Calculated properties

rhombohedral silver antimony telluride(01-15) surface by r2SCAN meta-GGA -> specific surface energy 0.21 J/m2
MgScIr2Ga2(11-20) surface (space group P-3m1), 6.5 Å thick film by r2SCAN meta-GGA -> specific surface energy 1.67 J/m2
Nb2V3Ge (space group R-3m), (01-12) surface by DFT (PBEsol) -> specific surface energy 2.61 J/m2
InP3O9 (space group Cc), (110) surface by r2SCAN meta-GGA (remark: may be polar) -> specific surface energy 1.00 J/m2
dinickel phosphide(10-10) surface (space group P-62m), spin-paired calculation by r2SCAN meta-GGA -> specific surface energy 1.31 J/m2
TaPt3(010) surface (space group Pmmn) by r2SCAN meta-GGA -> specific surface energy 2.00 J/m2
KHBr2(11-20) surface (space group P63/mmc), 5.1 Å thick film by DFT (PBEsol) -> specific surface energy 0.09 J/m2
ZnNiSi2O6(010) surface (space group C2/c) by r²SCAN+U -> specific surface energy 0.98 J/m2
Sc2Ti12W4B4C17(0001) surface (space group R-3m) by r2SCAN meta-GGA -> specific surface energy 0.98 J/m2
Ca3Ni4In4(001) surface (space group I-43m), 3.8 Å thick film by PET-OMat-S (machine-learned potential) -> specific surface energy 0.97 J/m2
Pb8Sn7TaTe16(021) surface (space group Cm) by r²SCAN+rVV10 -> specific surface energy 0.34 J/m2
Heusler SmAu2In(110) surface, top layer SmAu2In, then SmAu2In by r2SCAN meta-GGA -> specific surface energy 1.02 J/m2
Ag2HgGeTe4(213) surface (space group I-4) by r2SCAN meta-GGA -> specific surface energy 0.31 J/m2
cyanuric chloride(20-1) surface (space group C2/c) by r²SCAN+D4 -> specific surface energy 0.14 J/m2
TlEr3Te2(131) surface (space group C2/m) by r²SCAN+rVV10 -> specific surface energy 0.77 J/m2
Ni2Bi3(0001) surface (space group P63/mmc), spin-paired calculation by r2SCAN meta-GGA -> specific surface energy 0.25 J/m2
CaLaAgSeS2(103) surface (space group Imm2) by r2SCAN meta-GGA -> specific surface energy 0.40 J/m2
Ca2Zn3Ge(110) surface (space group Pmc21), 11.4 Å thick film by HSE06 hybrid DFT (remark: doubtful: it includes the strain energy of another functional's geometry) -> specific surface energy 1.09 J/m2
scandium monocarbide(001) surface (space group Pnma) by r2SCAN meta-GGA -> specific surface energy 2.00 J/m2
Bi3SiS6 (space group Cmc21), (130) surface by r²SCAN+rVV10 (remark: perhaps lowered by a distortion) -> specific surface energy 0.26 J/m2
Tl2Cu2SnSe4(110) surface (space group Fmm2), 8.0 Å thick film by DFT-LDA (remark: doubtful: it includes the strain energy of another functional's geometry) -> specific surface energy 0.25 J/m2
LaMg6In6(001) surface (space group Immm) by r2SCAN meta-GGA -> specific surface energy 0.62 J/m2
Ba31CaTi7SiN32 (space group P1), (101) surface by r2SCAN meta-GGA (remark: may be polar) -> specific surface energy 0.65 J/m2
RbTiSe2 (space group C2/c), (001) surface, 8.3 Å film by DFT (PBEsol) -> specific surface energy 0.65 J/m2
La2Zr2O5Se2(001) surface (space group I4/mmm), top layer Se, then La by r2SCAN meta-GGA -> specific surface energy 0.26 J/m2
CdZr2O2(102) surface (space group I4/mmm) by r2SCAN meta-GGA -> specific surface energy 1.26 J/m2
BeSnAsP (space group Cc), (31-1) surface by r2SCAN meta-GGA -> specific surface energy 0.93 J/m2
YCo2Si (space group Cmcm), (100) surface, ending in YCo2Si over YCo2Si by r2SCAN meta-GGA -> specific surface energy 1.90 J/m2
Cu2AuGa8 (space group P4/mmm), (102) surface by r2SCAN meta-GGA -> specific surface energy 0.82 J/m2
HfTi2Mn8Zn(010) surface (space group Cm) by r2SCAN meta-GGA -> specific surface energy 1.74 J/m2
La2AlIrO6(012) surface (space group P21/c) by DFT (PBEsol) (remark: may be polar) -> specific surface energy 1.68 J/m2
WMo2(113) surface (space group Fmmm) by r2SCAN meta-GGA -> specific surface energy 3.19 J/m2